1. MgHg3Te4 in P-43m: r2SCAN+rVV10 and r2SCAN strongest IR peak position 249 cm⁻¹, integrated intensity of the strongest infrared absorption band 548 km/mol, sum of IR intensities 1402 km/mol, highest LO frequency of the IR-active modes 256 cm⁻¹
2. CuP2Se in Pbca: r2SCAN+rVV10 with HSE06 band edges p-type limit of E_F − E_V -0.26 eV, n-type Fermi-level limit below the conduction band edge 0.25 eV
3. Co6(P3O10)(P2O7)2 in P21/m: r2SCAN+U V/N 11.5 Å^3/atom
4. InOBr/PtTeSe van der Waals heterostructure: r2SCAN+rVV10 binding energy per unit area 11.5 meV Å⁻², interfacial distance 3.41 angstrom, dipole-induced potential step at the interface -0.0444 eV
5. Rb2BaThO4 in P2/m: r2SCAN meta-GGA m*_h (13° off [10−1]) 0.73 m_0, m*_h (11° off [101]) 5.5 m_0, effective hole mass parallel to b 7.3 m_0
6. InSn in P4/nmm, 2 + 2 superlattice: DFT (PBEsol) density 7.458 g/cm^3, average nearest-neighbor distance ⟨d_NN⟩ 3.220 angstrom, unit-cell parameter a 3.653 angstrom, unit-cell edge length c 7.793 angstrom, average bond length from Sn to its 10 closest atoms 3.310 angstrom, average bond length from In to its 10 closest atoms 3.329 angstrom
7. Y3FeSe in P21/m: r2SCAN meta-GGA Y 4d contribution to N(E_F) in states per eV per Y atom 0.54, Fe 3d contribution to N(E_F) in states per eV per Fe atom 0.52, Se 4p contribution to N(E_F) in states per eV per Se atom 0.056
8. Ag2AmBr8 in C2/m: r2SCAN+rVV10 m* of holes at 10° from the normal to (100) 0.83 m_0, effective mass of holes at 10° to the c-axis 4.6 m_0, effective hole mass parallel to b 8.9 m_0
9. Sc2Ag3 in I4/mmm: DFT (PBEsol) V/N 18.6 Å^3/atom
10. Be2Ge2As3P in C2, neutral P vacancy, P-rich: r2SCAN meta-GGA unrelaxed formation energy E_f 3.46 eV, total moment difference (final − initial) 1 μB
11. Mn2Pt in Cmcm: r2SCAN meta-GGA density 11.49 g/cm^3, E_hull (compound itself excluded from the hull) -3 meV atom⁻¹, cohesive energy of the solid 4.62 eV/atom, DOS(E_F) 0.29 per eV per atom
12. NaLiTiF6 in P312: WC V/N 11.7 Å^3/atom
13. C9H9ClCuN5(100) in P-1, top layer H (out of CNH), then C (out of CH), 2 H (out of C2H3), C2H (out of C2H3), H (out of CH), C, CN (out of CNH) and N, from the bulk band edges: r2SCAN+rVV10 surface ionization energy 4.90 eV
14. Hf6CoGeSb in P-6: r2SCAN meta-GGA shear modulus G 75 GPa, Young's modulus 190 GPa
15. Mg8PdAg2 in C2/m: r2SCAN meta-GGA product of resistivity and electron mean free path along the least favourable axis 15.8 ×10⁻¹⁶ Ω m²
16. Co2O(PO4) in C2/c: r2SCAN+U Néel temperature 72 K, magnetic transition temperature from mean-field theory (MFT) 170 K, Weiss constant θ 23 K, magnon bandwidth 64 meV, spin-wave velocity v_sw (maximum) 5.9 km s⁻¹, lowest spin-wave speed c_min 3.5 km s⁻¹
17. monoclinic ZrO2 in P21/c, Sr on Zr's site next to Ti on Zr's site: HSE06 hybrid DFT (remark: shallow levels aren't counted) minimum stable charge -3 e
18. K2W2O7(010) in P21/c, t_film = 20.6 Å: r2SCAN meta-GGA calculated electronic band gap 2.64 eV
19. Li2CoCl4 in P2/m: r2SCAN+U rms atomic displacement of lithium per Cartesian direction at 298 K 0.169 angstrom, rms atomic displacement of cobalt per Cartesian direction at 298 K 0.115 angstrom, rms atomic displacement of chlorine per Cartesian direction at 298 K 0.119 angstrom
20. TiTa2Fe8Al in P3m1, double counting: fixed, bands: pbesol, kelvin: 600: PBEsol+DMFT at 600 K with a fixed double counting minimum of the magnetic-ion character at the VBM and at the CBM (DMFT, 0 if gapless or if the gap is set by a wide band) 0.00 %
21. Ni6AuAg3Sn2 in P3m1: PET-OMat-S (machine-learned potential) V/N 16.3 Å^3/atom
22. Rh5GaAl2 in Pbam: r2SCAN meta-GGA ε″ (interband, 0.5 eV) 88, ε″ (interband, 0.75 eV) 70, ε″ (interband, 1 eV) 49, ε″ (interband, 1.25 eV) 37, ε″ (interband, 1.5 eV) 36, ε″ (interband, 2 eV) 25
23. BeCu2I4 in I-42m: MACE-MPA-0 (machine-learned potential) G_H 11.82 GPa, E_Hill 30.10 GPa, elastic constant C11 30.39 GPa, elastic constant C12 14.09 GPa, elastic constant C13 18.96 GPa, elastic constant C33 36.97 GPa
24. Y3TaO7 in C2221, O vacancy, site 8c at 0.18 0.37 0.54, in the growth that favours it most: r2SCAN with HSE06 band edges (remark: further charges may be stable) formation energy in the +2 charge state with the Fermi level at the valence band maximum -6.30 eV, formation energy in the +1 charge state with the Fermi level at the valence band maximum -2.27 eV, formation energy in the 0 charge state with the Fermi level at the valence band maximum 1.63 eV, formation energy in the -1 charge state with the Fermi level at the valence band maximum 5.59 eV, formation energy in the -2 charge state with the Fermi level at the valence band maximum 10.09 eV
25. Ag2MgSiSe4 in I-42m: HSEsol calculated electronic band gap 1.78 eV
26. LiAgS in Fddd: r2SCAN shifted to the HSE06 gap calculated absorption onset relative to the band gap 0.55 eV, lowest photon energy with direct absorption coefficient α_dir ≥ 10 μm⁻¹ 3.66 eV, direct optical absorption coefficient α at λ = 589 nm 0.00 per μm, limiting efficiency of a 0.5-micrometre-thick solar cell based on the direct absorption spectrum 7.1 %
27. Hf2Te3 in P21/m: r2SCAN+SOC (remark: doubtful) density of states within about 0.2 eV of the Fermi energy 0.244 states/eV per atom
28. RbTlI2 in P4/mmm: r2SCAN shifted to the HSE06 gap + SOC calculated absorption onset relative to the band gap 0.53 eV, lowest photon energy with direct absorption coefficient α_dir ≥ 10 μm⁻¹ 3.28 eV, direct optical absorption coefficient α at λ = 589 nm 0.00 per μm, limiting efficiency of a 0.5-micrometre-thick solar cell based on the direct absorption spectrum 9.9 %
29. V2F7 in C2/c: r2SCAN+U pressure derivative of the band gap -23.5 meV/GPa, calculated derivative of the band gap with respect to ln V 0.22 eV, calculated dE_g^dir/d ln V 0.47 eV, relative change in magnetic moment per unit volumetric strain, (dM/M)/(dV/V) 0.01, bulk modulus under hydrostatic loading 9.4 GPa
30. Sr2Np2N5 in Ima2: r2SCAN meta-GGA energy above the ground-state hull 0.0 meV atom⁻¹, cohesive energy of the solid 5.33 eV/atom, density 8.00 g/cm^3, formation energy with SOC -1.338 eV/atom
31. Ca2Zn3Ge in Pmc21: r2SCAN meta-GGA Ca 3d contribution to N(E_F) in states per eV per Ca atom 0.40, Zn 3d contribution to N(E_F) in states per eV per Zn atom 0.006, Ge 4s contribution to N(E_F) in states per eV per Ge atom 0.017, Ge 4p contribution to N(E_F) in states per eV per Ge atom 0.22
32. V3O7 in Pmmn: r2SCAN+U+rVV10 formation enthalpy -2.29 eV/atom; vs measured: V3O7 (C2/c): formation enthalpy = -2327.9 kJ/mol (298 K)